## trigonal V₂Ba₂LiNaO₈ in P3̄m1, no. 164
r²SCAN results
cell volume V: 211.0 Å³
number of atoms in the cell: 14

## orthorhombic SnTiPb₂O₆ in Pmm2, no. 25
PBE results
unit cell volume (10 atoms): 138.4 Å³

## MoPt2 in Immm
r²SCAN results
unit cell volume: 90.63 Å³
number of formula units Z: 2

## NaCuHgSnSSe3 in P1
HSE06 results
unit-cell volume (Z = 1): 213.4 Å³

## Ta2Ni3Si in P63/mmc
PBE results
unit cell volume (Z = 2): 156.2 Å³

## monoclinic SnRh₂Sb in P2₁/m, no. 11
r²SCAN results
conventional cell volume: 148.4 Å³
number of formula units Z: 2

## cubic Laves phase Co₂Nb
LDA results
unit cell volume (Z = 8): 288.1 Å³

## TiNb5N6 in P-62m
PBEsol results
cell volume: 123.0 Å³
number of formula units Z: 1
volume per atom: 10.25 Å³